Computed values

Within r2SCAN, the rubidium magnesium beryllium fluoride RbMgBe$_{3}$F$_{9}$ (#188) is found to have an electron DOS mass m$_{de}$ of 0.62 m₀, an effective density of states at the conduction band edge at 300 K of 1.2e+19 cm^-3, an energy offset of the second conduction band from the first of 1.49 eV, a hole eff. mass of 6.3 m₀, a valence band DOS mass of 13 m₀ and a valence-band effective DOS at 300 K of 1.1e+21 cm^-3. the radium cobalt nitride RaCo$_{2}$N$_{2}$ (#140) was studied in r2SCAN, where its magnetization M equals 0.00 μB per atom. HfMo$_{2}$Ga$_{2}$ intermetallic (#127) was studied in r2SCAN, where its density of states at the Fermi level equals 0.37 per eV per atom. Within r2SCAN, Ag$_{6}$Au$_{5}$Zn intermetallic (#12) is found to have a spectral reflectance R(λ) at 450 nm of 47 %, a spectral reflectance R(λ) at 550 nm of 90 %, a spectral reflectance R(λ) at 633 nm of 93 % and a spectral reflectance R(λ) at 650 nm of 93 %. N-type carriers in strontium bromide (SrBr$_{2}$) (#62) was studied in HSE06 with spin–orbit coupling, where its maximum PF/τ at 300 K equals 2.7 ×10¹⁰ W/(m K² s). Pna21 CdP2(100) on C2/m As2Te3(001) was studied in r2SCAN+rVV10 with HSE06 band edges, where its valence band offset E$_{v}$(CdP$_{2}$) − E$_{v}$(As$_{2}$Te$_{3}$) equals -0.59 eV and its conduction band offset E$_{c}$(CdP$_{2}$) − E$_{c}$(As$_{2}$Te$_{3}$) equals 0.86 eV. Within PBEsol, Ir2CoNi (C2/m) (+1.5% uniaxial strain along [100]) is found to have a magnetization M of 0.59 μB per atom. As$_\text{N}$–Mg$_\text{Ga}$ in alpha-gallium nitride was studied in HSE06 (remark: As_N–Mg_Ga can rearrange into a lower defect), where its E(0/-1) - E$_{VBM}$ equals 1.31 eV and its E$_{CBM}$ - E(0/-1) equals 1.89 eV. Within HSE06, Va$_\text{B}$ in RbZn$_{4}$B$_{3}$O$_{9}$ (#13) (crystallographic site 2f, (x, y, z) = (0.5, 0.65, 0.25)) (remark: further charges may be stable) is found to have an E(+2/+1) - E$_{VBM}$ of 0.54 eV, an E$_{CBM}$ - E(+2/+1) of 4.23 eV, an E(+1/-1) - E$_{VBM}$ of 1.97 eV, an E$_{CBM}$ - E(+1/-1) of 2.79 eV, an E(-1/-3) - E$_{VBM}$ of 3.04 eV and an E$_{CBM}$ - E(-1/-3) of 1.72 eV. Within r2SCAN, the scandium iron carbide ScFe$_{3}$C (#221) is found to have an elastic constant C$_{11}$ of 243 GPa, an elastic constant C$_{12}$ of 44.2 GPa and an elastic constant C$_{44}$ of 49.1 GPa. Holes in the valence band of barium cadmium sulfide BaCdS$_{2}$ (#62) was studied in r2SCAN with spin–orbit coupling, where its thermoelectric power (TEP) at 300 K with doping of 1e+18 per cubic centimetre equals 603 μV K⁻¹, its thermoelectric power (TEP) at 300 K with doping of 1e+19 per cubic centimetre equals 406 μV K⁻¹, its thermoelectric power (TEP) at 300 K with doping of 1e+20 per cubic centimetre equals 219 μV K⁻¹ and its thermoelectric power (TEP) at 300 K with doping of 1e+21 per cubic centimetre equals 67 μV K⁻¹. Mn3PSe8 (R-3m) was studied in r2SCAN+rVV10, where its Mn 3d electron count per atom (filled states) equals 5.4, its manganese 3d band centre (filled states only, valence band top at zero) equals -3.45 eV, its P 3p electron count per atom (filled states) equals 2.9, its Se 4p electron count per atom (filled states) equals 4.4 and its selenium 4p band centre (filled states only, valence band top at zero) equals -3.13 eV. α-copper niobate (T = 300 K) was studied in r2SCAN, where its phonon thermal conductivity (κ$_{ph}$) equals 4.0 W m-1 K-1, its κ$_{lat}$ without phonon-isotope scattering equals 4.1 W m-1 K-1, its lattice thermal conductivity including grain-boundary scattering (100 nm grains) equals 3.1 W m-1 K-1, its lattice thermal diffusivity α$_{L}$ equals 1.5 mm²/s, its constant-volume volumetric heat capacity ρc_v equals 2.74 MJ/(m³ K) and its heat-capacity-weighted anharmonic phonon linewidth as a percentage of frequency equals 2.1. the ytterbium cobalt osmium oxide Yb$_{2}$CoOsO$_{6}$ (#2) was studied in HSE06, where its calculated min. direct gap equals 0.83 eV. TaNiIrGa intermetallic (#119) was studied in r2SCAN, where its average QTAIM charge of Ta equals 1.43 e, its average QTAIM charge of Ni equals -0.21 e, its average QTAIM charge of Ir equals -1.52 e and its average QTAIM charge of Ga equals 0.30 e. Gd(C$_{2}$O$_{4}$)Cl·3H$_{2}$O (#14) was studied in r2SCAN+rVV10, where its Gd 5d electron count per atom (filled states) equals 1.1, its gadolinium 5d band centre (filled states only, valence band top at zero) equals -3.55 eV, its Gd 4f electron count per atom (filled states) equals 7.0, its gadolinium 4f band centre (filled states only, valence band top at zero) equals -2.55 eV, its H 1s electron count per atom (filled states) equals 0.4 and its hydrogen 1s band centre (filled states only, valence band top at zero) equals -6.70 eV. Within r2SCAN+rVV10, C9H13N5O6 (P-1) is found to have an average QTAIM charge of C of 0.54 e, an average QTAIM charge of H of 0.30 e, an average QTAIM charge of O of -0.89 e and an average QTAIM charge of N of -0.69 e. Within r2SCAN+U, sodium nickel carbonophosphate (Na$_{3}$Ni(CO$_{3}$)(PO$_{4}$)) (#11) is found to have a first-order pressure coefficient of the electronic gap of 16.2 meV/GPa, a calculated volume deformation potential of the band gap a$_{V}$ of -1.18 eV, a calculated volume deformation potential of the minimum direct band gap of -1.13 eV, a logarithmic volume derivative of the magnetic moment of 0.01 and a bulk modulus (K) of 72.5 GPa. Within PBE0, F on O's site next to La on Hf's site in monoclinic HfO2 (P21/c) is found to have an E(+1/0) - E$_{VBM}$ of 0.90 eV and an E(0/-2) - E$_{VBM}$ of 5.96 eV. AlAg$_{2}$BO$_{4}$ (#82) was studied in HSE06, where its calculated min. direct gap equals 2.87 eV. Within TM, ScPd$_{5}$In$_{2}$ intermetallic (#139) (remark: doubtful: it includes the strain energy of another functional's geometry) is found to have an enthalpy of formation of -0.67 eV per atom. The Mössbauer hyperfine parameters of 155Gd in tetragonal CaGd$_{4}$ON$_{4}$ (I4/m) was studied in r2SCAN, where its gadolinium isomer shift δ$_{IS}$ (rel. to source in SmPd$_{3}$ matrix) equals 0.43 mm/s, its gadolinium nuclear quadrupole coupling e²Qq equals 5.17 mm/s, its gadolinium electric field gradient (V$_{zz}$) equals 11.7 ×10²¹ V/m² and its asymmetry parameter of the electric field gradient at Gd equals 0.36. CoCrS2 (P-4m2) was studied in r2SCAN+rVV10, where its cobalt electric field gradient (V$_{zz}$) equals -2.59 ×10²¹ V/m², its asymmetry parameter of the electric field gradient at Co equals 0.00, its Co quadrupolar coupling constant C$_{Q}$ (absolute value) equals 26.3 MHz, its highest Co NQR frequency equals 5.63 MHz, its chromium electric field gradient (V$_{zz}$) equals 3.06 ×10²¹ V/m² and its asymmetry parameter of the electric field gradient at Cr equals 0.00. Electrons in K2PtH4 (P42/mnm) was studied in r2SCAN with spin–orbit coupling, where its thermoelectric power (TEP) at 300 K with doping of 1e+18 per cubic centimetre equals -587 μV K⁻¹, its thermoelectric power (TEP) at 300 K with doping of 1e+19 per cubic centimetre equals -390 μV K⁻¹, its thermoelectric power (TEP) at 300 K with doping of 1e+20 per cubic centimetre equals -204 μV K⁻¹ and its thermoelectric power (TEP) at 300 K with doping of 1e+21 per cubic centimetre equals -69 μV K⁻¹. a film of RhTe(10-10) (P6$_{3}$/mmc) on PbSe(100) (Fm-3m) was studied in r2SCAN+rVV10 (remark: this method failed a lab check: work of separation), where its separation work equals 0.38 J m-2. a film of Nb$_{4}$O$_{5}$(201) (P4$_{2}$/nmc) on MgAl$_{2}$C$_{2}$(0001) (P-3m1) was studied in r2SCAN+rVV10 (remark: this method failed a lab check: work of separation), where its separation work equals 2.72 J m-2. NiAl2 (I4/mmm) was studied in r2SCAN (remark: metallic, and in good metals electrons carry most of the heat), where its bulk/shear modulus ratio equals 1.60, its P-wave velocity V$_{P}$ equals 7.38 km s⁻¹, its transverse sound velocity equals 4.31 km s⁻¹, its average elastic wave velocity v$_{m}$ equals 4.78 km s⁻¹, its Debye characteristic temperature equals 578 K and its κ$_{L}$,min equals 1.5 W m-1 K-1. Within HSE06, Na$_\text{Ca}$–Na$_\text{Ca}$ in cubic calcium fluoride (remark: shallow levels aren't counted) is found to have a highest stable q of 1 e and a min. stable charge state of -2 e. the titanium nickel sulfide Ti$_{3}$NiS$_{6}$ (#148) was studied in BEEF-vdW, where its density of states N(E) averaged over approximately E$_{F}$ ± 0.2 eV equals 0.393 states/eV per atom. Within r2SCAN, Ba$_{2}$Ag$_{5}$GaAl$_{4}$ intermetallic (#38) is found to have an imaginary dielectric function ε$_{2}$ (interband only) at 3 eV of 14 and an imaginary dielectric function ε$_{2}$ (interband only) at 5 eV of 4.6. the CdF$_{2}$(110) (Fm-3m)/AuBr(001) (P4$_{2}$/ncm) heterojunction was studied in r2SCAN+rVV10 with HSE06 band edges, where its valence band offset E$_{v}$(CdF$_{2}$) − E$_{v}$(AuBr) equals -3.12 eV and its conduction band offset E$_{c}$(CdF$_{2}$) − E$_{c}$(AuBr) equals -0.400 eV. Within r2SCAN shifted to the HSE06 gap with spin–orbit coupling, CaOHAt (#12) is found to have a static refractive index n(0) of 2.00, a high-frequency dielectric constant of 4.01, an optical constant n at 589 nm of 2.09, a long-wavelength refractive-index anisotropy of 0.045, a birefringence at 589 nm of 0.054 and a constringence of 15.